Calculated properties

With HSE06, we obtain for K2SiAs2 (Ibam) a calculated band gap of 1.71 eV.
Calculations on antifluorite sodium telluride (uniaxial [110] strain of +0.8%) with HSE06@PBE yield a calculated band gap of 2.82 eV.
With AM05, we obtain for WCSi (I4mm) a density of states within about 0.2 eV of the Fermi level of 0.404 states/eV per atom and a mean Fermi velocity of 5.436 10⁵ m/s.
With phonons alone in PBEsol, at 300 K, we obtain for PdPtSn2 (P-3m1) a mean free path of electrons at 300 K of 12.4 nm.
With r2SCAN, we obtain for Tl2TiCl6 (Fm-3m) (temperature: 600, doping: 21) a conductivity mass with 10²¹ electrons per cm³ at 600 K of 3.08 mₑ, a complexity factor with 10²¹ electrons per cm³ at 600 K of 1.7, a peak power factor with electrons at 600 K for 10 fs along the best axis of 32.4 μW/(cm K²), a conductivity mass with 10²¹ holes per cm³ at 600 K of 1.59 mₑ, a complexity factor with 10²¹ holes per cm³ at 600 K of 3.8 and a peak power factor with holes at 600 K for 10 fs along the best axis of 54.4 μW/(cm K²).
Calculations on LiYZrO4 (P2/c) with the RPA on formation and cohesion (on PBEsol's orbitals) (remark: from hcp Zr) yield a formation energy by the RPA of -3.38 eV per atom.
Calculations on LiGaSe2 (lithium gallium selenide) (Pna2_1) with r2SCAN yield a highest vibration at Γ, without the longitudinal shift of 353 cm⁻¹, a strongest Raman line between 120 and 400 cm⁻¹ of 165 cm⁻¹, a scattering efficiency of the strongest Raman line between 120 and 400 cm⁻¹ of 734.6 10⁻⁹ per cm and steradian, a scattering efficiency of all the Raman lines between 120 and 400 cm⁻¹, longitudinal ones aside of 993.8 10⁻⁹ per cm and steradian and a share of the strongest Raman line between 120 and 400 cm⁻¹ in the spectrum's area of 46 %.
Calculations on a free-standing 2D crystal of CdI2O6 (P2_12_12_1) (N = 2 layers) with SevenNet-0+D3(BJ) (machine-learned potential) yield a cleavage energy of 0.86 J/m2.
Calculations on RuNiCuAl (P4mm) (+2% uniaxial strain along [001], other dimensions held) with SevenNet-0 (machine-learned potential) (remark: doubtful: it relaxed to a cell whose proportions differ from the given one's by over 8%) yield an energy relative to the unstrained cell of 3.365 meV/atom and a uniaxial stress, positive in tension of 4.181 GPa.
With HSE06, we obtain for CaAl2Si2-type BaMg2As2 (P-3m1) a calculated least direct gap of 2.16 eV.
Calculations on HfTi3N2 (Amm2) with PET-OMat-S (machine-learned potential) yield a shear modulus (Hill average) of 108.9 GPa, a Young's modulus (Hill average) of 274.8 GPa, a Poisson's ratio (Hill average) of 0.261, a longitudinal speed of sound in a polycrystal of 6.786 km/s, a transverse speed of sound in a polycrystal of 3.858 km/s and an elastic Debye temperature of 539.8 K.
With MACE-MPA-0 (machine-learned potential), we obtain for Ni6BPb2 (P-62m) a lowest optical phonon at the zone centre (negative if imaginary) of 51.86 cm⁻¹.